Simulation summary

| compound | space group | theory | result |
|---|---|---|---|
| AuAl | P-6m2 | HSE12s | unit-cell volume (2 atoms) 37.21 Å³ |
| PdPt₃S₄ | Fmmm | r²SCAN | unit-cell volume (Z = 4) 599.0 Å³ |
| Ir5Au | Cmmm | PBEsol | unit-cell volume (12 atoms) 174.6 Å³; volume per atom 14.55 Å³ |
| ThCr2Si2-type SrPd₂Sb₂ | - | revTPSS | unit-cell volume (Z = 2) 232.4 Å³ |
| NaMnBO3 | C2/c | r2SCAN+U | unit-cell volume (24 atoms) 258.7 Å³; volume per atom 10.78 Å³ |
| CaPd₂P₂ | P4/mmm | HSE03+SOC | unit-cell volume 84.25 Å³; number of atoms in the cell 5 |
| ErVO₄ | I4₁/amd | PBE | unit-cell volume 319.2 Å³; number of formula units Z 4 |
| LiZnP | P6₃mc | PBEsol | unit-cell volume (Z = 2) 88.47 Å³ |
| SrCaCu₂F₈ | I422 | r²SCAN | unit-cell volume (24 atoms) 319.5 Å³ |
| WSTe | F-43m | PBEsol | unit-cell volume 1048 Å³; number of formula units Z 16 |
| hexagonal CuS | - | r2SCAN+rVV10 | unit-cell volume (Z = 6) 198.6 Å³ |
| Y4Fe13B4 | Cmmm | PBE | unit-cell volume 594.7 Å³; number of atoms in the cell 42; volume per atom 14.16 Å³ |